| crystal | symmetry | theory | result |
|---|---|---|---|
| (ClO2)Sc4Ge4OF27 | P1 | r2SCAN+rVV10 | cell volume (39 atoms) 559.3 Å³ |
| orthorhombic zinc silicon nitride | Pna2_1 | r2SCAN | unit cell volume 164.5 Å³; number of atoms in the cell 16; volume per atom 10.28 Å³ |
| MgAgGaTe3 | Cm | r2SCAN | unit cell volume 381.2 Å³; number of formula units Z 2 |
| Ta6MnRu5 | Immm | r2SCAN | cell volume V 373.0 Å³; number of formula units Z 2; volume per atom 15.54 Å³ |